Computed values

| Compound | Space group | Theory | Result |
|---|---|---|---|
| orthorhombic Sr2Au3Ga | Pmm2, No. 25 | HSE | unit cell volume 154.0 Å³; number of formula units Z 1 |
| MgPd5As | P4/mmm | r²SCAN | unit cell volume 110.2 Å³; number of formula units Z 1 |
| tetragonal RuCo2Ni | P4/mmm, No. 123 | GGA-PBEsol | unit cell volume (4 atoms) 44.40 Å³ |
| monoclinic CaZrHf2O7 | C2, No. 5 | PET-MAD-S 1.6 (machine-learned potential) | unit cell volume (22 atoms) 337.1 Å³ |